{"formula": "Hf2TiIr9 intermetallic", "sg": "P-3m1", "xc": "DFT (r2SCAN)", "crystallographic density Dx [g/cc]": 19.69, "nearest-neighbor distance averaged over all atoms [angstrom]": 2.742, "lattice parameter a [angstrom]": 5.538, "c lattice constant [angstrom]": 6.779, "mean nearest-neighbour (NN) distance of titanium for a coordination number of 12 [angstrom]": 2.750, "mean nearest-neighbour (NN) distance of hafnium for a coordination number of 12 [angstrom]": 2.778}
{"formula": "calcite (CaCO3)", "xc": "PBE0", "enthalpy of formation [eV per atom]": -2.36, "measured": "formation enthalpy -1206.9 kJ/mol (calcite, 298 K)"}
{"formula": "LiZrIrSn", "sg": "F-43m", "xc": "DFT (r2SCAN)", "shear modulus of elasticity [GPa]": 78.7, "Young's modulus [GPa]": 201, "lateral contraction ratio ν": 0.28, "crystallographic density Dx [g/cc]": 10.1, "bulk modulus of elasticity [GPa]": 150, "universal anisotropy index (5G_V/GR + KV/KR − 6)": 0.57}
{"formula": "Bi in place of Si at the interface of MoSi2(001) on Si(110)", "case": "1.59×10¹⁴ per cm²", "xc": "DFT (r2SCAN)", "remark": "an idealized interface; this method failed its lab check", "ΔφBn, doped minus clean interface [eV]": -0.23}
{"formula": "Sc4PdGa3 intermetallic", "sg": "P4/mmm", "xc": "DFT (r2SCAN)", "compression modulus [GPa]": 92}
{"formula": "neodymium ruthenium germanide NdRuGe", "sg": "P4/nmm", "xc": "DFT (r2SCAN)", "worst-axis resistivity scaling figure of merit ρ0 × λ [×10⁻¹⁶ Ω m²]": 16.6}
{"formula": "praseodymium cobalt phosphide PrCo2P2", "sg": "I4/mmm", "case": "(001) surface, half a layer of Pr termination above P", "xc": "DFT (r2SCAN)", "vacuum work function [eV]": 2.01}
{"formula": "RbLiBr2", "sg": "Immm", "case": "+1.5% uniaxial strain along [100]", "xc": "DFT (r2SCAN)", "maximum distance from Br to its first-shell neighbors [angstrom]": 2.589, "mean ε_trans [%]": -0.397}
{"formula": "scandium titanium bismuth oxide Sc2TiBiO6", "sg": "R3", "xc": "DFT (LDA)", "maximum spin magnetic moment on a single atom [Bohr magnetons]": 0.542}
{"formula": "Al3AsSb2", "sg": "P3m1", "case": "biaxially strained by -2.4% in the (0001) plane", "xc": "PET-MAD-S 1.6 (machine-learned potential)", "volume [Å^3/atom]": 26.3}
{"formula": "Na2PaPo3", "sg": "C2/m", "xc": "r²SCAN+rVV10", "mean Bader charge on sodium atoms [e]": 0.85, "mean Bader charge on protactinium atoms [e]": 1.82, "mean Bader charge on polonium atoms [e]": -1.17}
{"formula": "Ti5Ni4Ru intermetallic", "sg": "P4/mmm", "xc": "DFT (r2SCAN)", "shear modulus of elasticity [GPa]": 52.8, "Young's modulus [GPa]": 144, "lateral contraction ratio ν": 0.37, "crystallographic density Dx [g/cc]": 7.04, "bulk modulus of elasticity [GPa]": 182, "universal anisotropy index (5G_V/GR + KV/KR − 6)": 0.02}
{"formula": "FrCm(SeO4)2", "sg": "P-3", "xc": "hybrid DFT (HSE06)", "calculated minimum vertical gap between the valence and conduction bands [eV]": 5.56, "bandgap calculated with spin–orbit coupling (SOC) [eV]": 4.97}
{"formula": "Sc2GeSb2Te7", "sg": "P-3m1", "case": "biaxially strained by +2% in the (0001) plane", "xc": "rVV10", "calculated electronic band gap [eV]": 0.44}
{"formula": "indium aluminum antimonide InAl2Sb3", "sg": "Cc", "xc": "HSE06+SOC", "electrical conductivity per relaxation time σ/τ of the undoped material in its most conductive direction at 900 K [×10¹⁸ per Ω m s]": 0.0023, "relaxation-time-normalized conductivity at 900 K (undoped, second-highest principal value) [×10¹⁸ per Ω m s]": 0.0021, "relaxation-time-normalized conductivity at 900 K (undoped, third-highest principal value) [×10¹⁸ per Ω m s]": 0.0020}
{"formula": "francium niobium fluoride FrNbF6", "sg": "R-3", "case": "(11-20) surface, 8.1 Å thick layer", "xc": "HSEsol", "surface electron affinity χ [eV]": 3.57}